DFT results

ZnSiAsP (I212121) was studied in DFT-r2SCAN, where its shear elastic modulus equals 53.8 GPa, its modulus of elasticity in tension equals 133 GPa, its Poisson's ratio σ equals 0.24, its density equals 4.11 g/cm³, its incompressibility K equals 84.8 GPa and its universal anisotropy index A^U equals 0.49.